According to r2SCAN, hexagonal YScPd₄Ga₂ (space group P-6m2, no. 187) has a bare conduction-electron plasma energy Ep of 4.94 eV, a minimum unscreened ħω_p over polarizations of 3.58 eV, a lowest plasmon frequency of 12.28 eV, a LSPR quality factor −ε′/ε″ (λ = 633 nm) of 0.36, a solar absorptivity of the opaque material of 39 % and a visible light transmittance of a 10 nm film of 45 %.

According to HSE06, tetragonal InSnP (space group I4mm, no. 107) (remark: doubtful: it includes the strain energy of another functional's geometry) has a formation energy from the elements of 0.2 eV/atom.

At the r2SCAN+rVV10 level, rhombohedral Cs₂Pt₃HfTe₆ (space group R-3m, no. 166) shows an atomic volume of 33 Å^3/atom.

At the SevenNet-0 (machine-learned potential) level, TiNi2 (space group Fd-3m) shows a polycrystalline longitudinal elastic wave velocity vl of 5.908 km s⁻¹, a vt (polycrystal) of 2.922 km s⁻¹ and a Debye temperature from elastic constants of 418.7 K.

Experimentally, SmOBr (P4/nmm) has a density of 6.616 g/cm³. According to r2SCAN+rVV10, SmOBr (space group P4/nmm) (remark: 4f levels left out) has a hull distance of 0.0 meV atom⁻¹ and a crystallographic density Dx of 6.66 g cm⁻³.

At the r2SCAN level, tetragonal Ta₉WRe₃Ru₂ (space group I4mm, no. 107) shows a shear modulus of elasticity of 115 GPa and an E of 301 GPa.

At the optB86b-vdW level, spinel ZnGa₂O₄ shows an elastic constant C33 of 244 GPa, an elastic constant C44 of 109 GPa and an elastic constant C66 of 109 GPa.

At the r2SCAN+U level, monoclinic Ag₃MnF₇ (space group Cm, no. 8) shows a conduction-band density-of-states effective mass of 12 m_0, a 300 K effective density of conduction-band states NC of 1.1e+21 cm^-3, a splitting between the lowest CB and the next like-spin CB of 1.48 eV, a mh of 4.4 m_0, a hole DOS mass mdh of 8.5 m_0 and a valence band effective density of states Nv at 300 K of 6.2e+20 cm^-3.

According to Stillinger-Weber (force field), Cd4Zn3Se7 (space group R3m) has an elastic constant C44 of 24.67 GPa, a Voigt-Reuss-Hill Poisson ratio ν_VRH of 0.283, a polycrystalline longitudinal elastic wave velocity vl of 4.213 km s⁻¹, a vt (polycrystal) of 2.317 km s⁻¹ and a Debye temperature from elastic constants of 261.5 K.

At the r2SCAN+U+rVV10 level, triclinic RbSrFe₂Br₈ (space group P1, no. 1) shows a 4p orbital population per Rb atom (occupied states) of 6.0, an occupied Rb 4p band center relative to the valence band maximum of -9.95 eV, a 3d orbital population per Fe atom (occupied states) of 6.1, an occupied Fe 3d band center relative to the valence band maximum of -5.02 eV, a 4p orbital population per Br atom (occupied states) of 5.6 and an occupied Br 4p band center relative to the valence band maximum of -2.31 eV.

At the r2SCAN level, orthorhombic CaPd₄As₂ (space group Cmmm, no. 65) shows a 4d orbital population per Pd atom (occupied states) of 9.4, a palladium 4d band centre (filled states only, Fermi level at zero) of -2.98 eV, a 4s orbital population per As atom (occupied states) of 1.6, an arsenic 4s band centre (filled states only, Fermi level at zero) of -12.00 eV, a 4p orbital population per As atom (occupied states) of 3.7 and an arsenic 4p band centre (filled states only, Fermi level at zero) of -4.38 eV.

According to r2SCAN, double perovskite Ca₃ReO₆ has a 44 component of the elastic stiffness tensor in Voigt notation of 60.2 GPa, a 55 component of the elastic stiffness tensor in Voigt notation of 56.3 GPa, a 66 component of the elastic stiffness tensor in Voigt notation of 68.9 GPa, a 15 component of the elastic stiffness tensor in Voigt notation of -0.7 GPa, a 25 component of the elastic stiffness tensor in Voigt notation of 12.5 GPa and a 35 component of the elastic stiffness tensor in Voigt notation of -11.8 GPa.

At the DD-RSH-CAM level, a neutral He interstitial in NaAuSe2 (space group P21/c) (32-atom cell) shows a computed width of the largest electronic gap close to EF of 1.688 eV and a computed energy gap between occupied and unoccupied states of 1.688 eV.

At the r2SCAN level, monoclinic Sc₄AsSe₂S (space group P2/m, no. 10) shows a S quadrupolar coupling magnitude of 0.890 MHz and a highest S NQR frequency of 0.459 MHz.

According to r2SCAN, monoclinic Ti₃CN₂ (space group C2/m, no. 12) has a crystallographic density Dx of 5.25 g cm⁻³, a signed distance to the hull of all other phases (positive above) of -1 meV atom⁻¹, a cohesive energy (E_coh) of 6.86 eV/atom and a N(EF) of 0.33 per eV per atom.

At the r2SCAN level, a (12-1) slab of monoclinic Sr₃Ir₂O₈ (space group P2₁/m, no. 11) shows a surface energy σ of 0.8 J m-2.

At the r2SCAN+U+rVV10 level, the (012) surface of MnFe3O5 (space group Cmcm) shows a surface energy σ of 1.3 J m-2.

According to r2SCAN-L, BaInFeF6 (space group P3m1) has a largest atomic spin magnetic moment of 4.104 μB.

According to r2SCAN, monoclinic Ba₂AlF₇ (space group C2/c, no. 15) has an electric field gradient Vzz at Ba of 8.93 ×10²¹ V/m², a barium electric field gradient (EFG) asymmetry parameter of 0.63, a Ba quadrupolar coupling magnitude of 50.9 MHz, a highest Ba NQR frequency of 27.1 MHz, an electric field gradient Vzz at Al of 0.90 ×10²¹ V/m² and an aluminum electric field gradient (EFG) asymmetry parameter of 0.45.

At the r2SCAN level, cubic SiC₂N₄ (space group Pn-3m, no. 224) (under 2 GPa pressure) shows a total (electronic + ionic) dielectric constant of 4.

At the r2SCAN+rVV10 shifted to the HSE06 gap level, triclinic C₂₀H₁₂AgN₃O₃ (space group P-1, no. 2) shows a computed excess of the optical onset over the energy gap of 0.13 eV, a photon energy hν at the 10 per micron onset of direct absorption of 3.24 eV, an α_direct at λ = 589 nm of 0.00 per μm and an ideal solar cell efficiency for a 0.5 μm thick absorber with direct absorption only of 4.2 %.

At the HSE12s level, tetragonal Co₂TaSi₂ (space group I4/mmm, no. 139) shows a density of states within about 0.2 eV of the Fermi energy of 0.315 states/eV per atom.

At the r2SCAN+rVV10 level, monoclinic FeH₃C₄PO₄ (space group Cc, no. 9) shows a computed smallest direct gap of 3.72 eV.

At the r2SCAN level, rhombohedral ScMgPd₄Sn₂ (space group R-3m, no. 166) shows a ħω_p of 5.42 eV, a Fermi velocity vF (rms) of 6.89 ×10⁵ m/s, a product of electrical resistivity ρ and carrier mean free path λ of 11.9 ×10⁻¹⁶ Ω m², a lowest plasma frequency ωp of 5.27 eV, a maximum Drude plasma frequency of 5.50 eV and a product of bulk resistivity and mean free path (ρ0λ) along the optimal axis of 11.4 ×10⁻¹⁶ Ω m².